DFT results

Q: What does r2SCAN meta-GGA give for YScAg₄ (Cmmm)?
A: The unit-cell volume (12 atoms) is 238.9 Å³.

Q: What does rev-vdW-DF2 give for Mg₃ZnSe₄ (P4̄3m)?
A: The unit-cell volume (8 atoms) is 210.1 Å³.

Task: estimate the DFT (PBEsol) result for Hf₄Zr₃N₇ (R3̄m).
Answer: unit-cell volume (hexagonal axes) 484.5 Å³ and number of atoms in the cell 42

Q: What does r2SCAN+rVV10 give for NaAs4O6Cl (C2/m)?
A: The unit-cell volume is 399.6 Å³, the number of formula units Z is 2 and the volume per atom is 16.65 Å³.

Q: What does DFT (PBE) give for Ga2Sb3P3As2 (Imm2)?
A: The unit-cell volume is 521.2 Å³ and the number of atoms in the cell is 20.

Q: What does DFT (PBEsol) give for RbKZn2F6 (Fm-3m)?
A: The unit-cell volume is 542.7 Å³, the number of formula units Z is 4 and the volume per atom is 13.57 Å³.

Q: What does HSE06 hybrid DFT give for CaGa₂Se₂Te₂ (Cccm)?
A: The unit-cell volume (28 atoms) is 807.7 Å³.

Task: estimate the r2SCAN meta-GGA result for Na2BaCuGaSi3 (Pmn21).
Answer: unit-cell volume (16 atoms) 376.0 Å³

Task: estimate the r2SCAN meta-GGA result for K₂SnF₆·H₂O (Fddd).
Answer: unit-cell volume 2884 Å³ and number of formula units Z 16

Task: estimate the r2SCAN meta-GGA result for PtBeZn (Cmcm).
Answer: unit-cell volume 146.3 Å³ and number of atoms in the cell 12

Task: estimate the r2SCAN+U result for YBiMg6O9 (P21/m).
Answer: unit-cell volume 392.4 Å³ and number of atoms in the cell 34

Q: What does DFT (PBEsol) give for KGe₂(AsO₄)₃ (R3̄)?
A: The unit-cell volume (hexagonal axes, 108 atoms) is 1387 Å³ and the volume per atom is 12.84 Å³.

Task: estimate the PBEsol+D3(BJ)-ATM result for In₃P₂As (P3m1).
Answer: unit-cell volume 153.7 Å³, number of atoms in the cell 6 and volume per atom 25.61 Å³

Q: What does DFT (PBEsol) give for YHOSe (P2₁/m)?
A: The unit-cell volume (8 atoms) is 129.9 Å³ and the volume per atom is 16.24 Å³.

Q: What does DFT-LDA give for CsI (P6₃/mmc)?
A: The unit-cell volume (Z = 2) is 258.4 Å³ and the volume per atom is 64.60 Å³.

Q: What does r2SCAN meta-GGA give for AuTe₂I (Pmma)?
A: The unit-cell volume is 255.3 Å³ and the number of formula units Z is 2.

Q: What does r2SCAN+rVV10 give for Zn3STe2 (Imm2)?
A: The unit-cell volume is 298.9 Å³ and the number of atoms in the cell is 12.

Q: What does DFT (PBEsol) give for Zn₄SnGe₃N₈ (P1)?
A: The unit-cell volume is 189.0 Å³ and the number of formula units Z is 1.

Q: What does r2SCAN meta-GGA give for Ti₅Zn₄Ga (P4/mmm)?
A: The unit-cell volume is 154.0 Å³, the number of formula units Z is 1 and the volume per atom is 15.40 Å³.

Task: estimate the SevenNet-0 (machine-learned potential) result for Ge₂Sb₂Se₂TeS₂ (Cm).
Answer: unit-cell volume 505.4 Å³, number of formula units Z 2 and volume per atom 28.08 Å³

Q: What does MACE-MPA-0+D3(BJ) (machine-learned potential) give for LaBiInS₄Cl (Cm)?
A: The unit-cell volume is 365.2 Å³ and the number of atoms in the cell is 16.

Q: What does DFT (PBEsol) give for MgTi₃Cu₄ (R3̄m)?
A: The unit-cell volume (hexagonal axes) is 339.7 Å³, the number of atoms in the cell is 24 and the volume per atom is 14.16 Å³.

Q: What does PET-OMat-S+D3(BJ) (machine-learned potential) give for CdHgS2 (P3m1)?
A: The unit-cell volume is 102.4 Å³ and the number of atoms in the cell is 4.

Task: estimate the r2SCAN meta-GGA result for TeO3 (R-3c).
Answer: unit-cell volume (hexagonal axes, Z = 6) 277.0 Å³ and volume per atom 11.54 Å³